First-principles data

Crystal & Space group & Method & Principal EFG component V$_{zz}$ at the Cs site [×10²¹ V/m²] & Cs-site field-gradient asymmetry parameter & Magnitude of the Cs quadrupole coupling constant [MHz] & max. NQR freq. (Cs) [MHz] & Principal EFG component V$_{zz}$ at the Zr site [×10²¹ V/m²] & Zr-site field-gradient asymmetry parameter \\
\hline
Cs2Ag2ZrSe4 & C222 & r2SCAN+rVV10 & -3.49 & 0.53 & 0.290 & 0.060 & 0.136 & 0.74 \\